{"formula": "tetragonal Ni4 Ta1 Ti1", "sg": "P4/mmm", "xc": "DFT (r2SCAN)", "L*": 77, "a* value": 0.00, "CIELAB b*": -9, "chroma in the CIE L*a*b* colour space": 9}
{"formula": "orthorhombic ordered Zr0.75Ti1.25N", "sg": "Imm2", "xc": "DFT (r2SCAN)", "calculated band gap E_g [eV]": 0.00}
{"formula": "monoclinic Mn3 O16 P4 Sn1", "sg": "Pm", "xc": "r2SCAN+U", "shear modulus G [GPa]": 40.6, "Young's modulus of elasticity [GPa]": 93.9, "Poisson's ratio ν": 0.16, "density ρ [g/cm³]": 3.84, "B [GPa]": 45.1, "universal anisotropy index A^U": 0.84}
{"formula": "monoclinic Au1 Pd2 Pt4", "sg": "C2/m", "xc": "DFT (r2SCAN)", "enthalpy of formation [eV per atom]": -0.01}
{"formula": "monoclinic Ca1 Se4 Sn1 Sr2", "sg": "P2/m", "case": "conduction electrons", "xc": "r2SCAN+SOC", "(PF/τ)_max (300 K) [×10¹⁰ W/(m K² s)]": 16, "(PF/τ)_max (600 K) [×10¹⁰ W/(m K² s)]": 42, "(PF/τ)_max (900 K) [×10¹⁰ W/(m K² s)]": 69}
{"formula": "triclinic Ag1 B1 F6", "sg": "P-1", "xc": "hybrid DFT (HSE06)", "calculated direct band gap [eV]": 2.07, "calculated band gap with SOC [eV]": 1.99}
{"formula": "orthorhombic Cu1 Sc3 Se1", "sg": "Cmcm", "xc": "DFT (r2SCAN)", "magnetization M [μB/atom]": 0.00}
{"formula": "monoclinic S4 Sr1 Tl2 U1", "sg": "P2/m", "xc": "r2SCAN+rVV10", "electron band mass [m_e]": 2.30}
{"formula": "Ba3Lu2O6", "sg": "I4/mmm", "xc": "DFT-PBEsol", "V/N [Å³/atom]": 17.6}
{"formula": "orthorhombic Ce2 O5 Ra2", "sg": "Pbam", "xc": "r2SCAN+U", "ΔE_hull [meV/atom]": 44, "density ρ [g/cm³]": 7.32}
{"formula": "tetragonal Pd1 Zn2 Zr3", "sg": "P4mm", "xc": "r2SCAN+D3(BJ)-ATM+SOC", "density of states within about 0.2 eV of the Fermi energy [states/eV per atom]": 0.673}
{"formula": "monoclinic C2 Ce1 Li1 N4", "sg": "P21/m", "xc": "DFT (r2SCAN)", "magnetization M [μB/atom]": 0.00}
{"formula": "In2O3-SnO2-GeO2-SiO2 glass (molar ratio 26.6:34.2:22.8:16.5)", "xc": "r2SCAN+rVV10", "remark": "a learned potential made the glass; this method failed its lab check; its conductivities tend to be low", "Allen–Feldman κ at 600 K [W/(m K)]": 0.783}
{"formula": "C2BiO3", "sg": "C2/m", "xc": "GW (G₀W₀@r2SCAN)", "calculated band gap E_g [eV]": 4.16}
{"formula": "tetragonal Al2 Ga1 In2 Sb5", "sg": "I-4m2", "xc": "PET-OMAD-S (machine-learned potential)", "enthalpy of formation [eV per atom]": -0.09}
{"formula": "trigonal As2 O8 Tl1 U1", "sg": "P-3m1", "xc": "r2SCAN+U", "V/N [Å³/atom]": 18.3}
{"formula": "orthorhombic Br1 F3 Pd1 Tl2", "sg": "Amm2", "case": "+4.5% shear deformation between [001] and [100]", "xc": "hybrid DFT (HSE06)", "⟨d_NN⟩ [angstrom]": 2.281, "smallest first-neighbour distance of palladium [angstrom]": 1.968, "longest Pd–X distance (X = first-shell neighbor) [angstrom]": 2.016}
{"formula": "tetragonal ordered Ga0.5Al0.5Sb", "sg": "P-4m2", "case": "V_Al defect", "xc": "r2SCAN+rVV10 with HSE06 band edges", "unpaired-electron count n_unp at a net charge of -1": 0.00, "unpaired-electron count n_unp at a net charge of -2": 1, "unpaired-electron count n_unp at a net charge of -3": 0.00}
{"formula": "tetragonal Mg4 Sn5", "sg": "I4/mmm", "xc": "DFT (r2SCAN)", "optical reflectivity R at 450 nm [%]": 82, "optical reflectivity R at 550 nm [%]": 84, "optical reflectivity R at 633 nm [%]": 86, "optical reflectivity R at 650 nm [%]": 86}
{"formula": "monoclinic calcium heptafluorotantalate", "sg": "P21/m", "xc": "DFT (r2SCAN)", "electron occupation of the 5d subshell per tantalum atom": 2.0, "tantalum 5d band centre (filled states only, valence band top at zero) [eV]": -3.78, "electron occupation of the 2p subshell per fluorine atom": 5.6, "fluorine 2p band centre (filled states only, valence band top at zero) [eV]": -1.98}
{"formula": "tetragonal Ge2 O4 Sn1", "sg": "P42/mbc", "xc": "DFT (r2SCAN)", "shortest Ge–O bond length [angstrom]": 1.98, "shortest Sn–O bond length [angstrom]": 2.06}
{"formula": "tetragonal Ga3 K2", "sg": "I4/mmm", "xc": "r2SCAN+D3(BJ)-ATM", "enthalpy of formation [eV per atom]": -0.24}
{"formula": "rhombohedral Ba1 O11 Ta2 V2", "sg": "R-3m", "case": "(0001) face, a half layer of Ba termination above O", "xc": "DFT (r2SCAN)", "perpendicular relaxation of the outermost barium atoms away from the slab's central plane [angstrom]": -0.31}
{"formula": "triclinic Cs3 Pd2 Rb1 Se2 Te2", "sg": "P1", "xc": "DFT (LDA)", "remark": "doubtful: it includes the strain energy of another functional's geometry", "mixing energy relative to Cs3RbPd2Te4 and Cs3RbPd2Se4 in the C2 structure [meV/atom]": 13.47}
{"formula": "tetragonal Al1 Cu3", "sg": "I4/mmm", "xc": "HISS", "density of states within about 0.2 eV of the Fermi energy [states/eV per atom]": 0.228, "avg. Fermi velocity v_F [10⁵ m/s]": 12.38}
{"formula": "tetragonal Si2 Y3", "sg": "P4/mbm", "xc": "DFT (r2SCAN)", "optical reflectivity R at 450 nm [%]": 49, "optical reflectivity R at 550 nm [%]": 45, "optical reflectivity R at 633 nm [%]": 45, "optical reflectivity R at 650 nm [%]": 44}
{"formula": "tetragonal calcium peroxide", "sg": "I4/mmm", "xc": "r2SCAN, harmonic", "lowest zone-center optical phonon frequency from r2SCAN (imaginary modes shown as negative) [1/cm]": -65, "highest q = 0 phonon frequency from the analytic part of the r2SCAN dynamical matrix [1/cm]": 922, "minimum r2SCAN phonon frequency at cell-doubling zone-boundary points (negative if imaginary) [1/cm]": -134, "wavenumber of the largest imaginary mode at the r²SCAN level (written as negative, 0 if absent) [1/cm]": -134, "maximum phonon wavenumber at the r2SCAN level [1/cm]": 922}
{"formula": "trigonal Cd1 Pb2 Se2 Te1", "sg": "P-3m1", "xc": "DFT (LDA)", "remark": "doubtful: the gap is so narrow that the bands may be inverted", "electron band mass [m_e]": 0.20}
{"formula": "monoclinic potassium 5-azidotetrazolate", "sg": "P21/c", "xc": "r2SCAN shifted to the HSE06 gap", "long-wavelength index of refraction": 1.72, "clamped-ion dielectric permittivity ε(∞)": 2.96, "optical constant n at 589 nm": 1.76, "long-wavelength birefringence": 0.595, "refractive-index anisotropy at 589 nm": 0.654, "V-number": 26}
{"formula": "orthorhombic Ce1 N4 Th1 Ti1", "sg": "Cmcm", "xc": "DFT (r2SCAN)", "conduction-band effective mass along a [m_e]": 2.0, "m_e* along c [m_e]": 2.5, "electron m* (∥ b) [m_e]": 3.7}
{"formula": "orthorhombic Co1 Fe2", "sg": "Cmmm", "xc": "DFT (r2SCAN)", "single-crystal elastic constant C44 [GPa]": 138, "single-crystal elastic constant C55 [GPa]": 148, "single-crystal elastic constant C66 [GPa]": 78.1}
{"formula": "η′-Cu6Sn5 (001) contact on tetragonal HgCdTe2 (100) [zincblende (110)]", "xc": "r2SCAN+rVV10 with HSE06 band edges", "remark": "this method failed a lab check: a barrier's change between two metals on one substrate", "Schottky barrier Φ_n [eV]": -0.12, "Schottky barrier Φ_p [eV]": 0.55}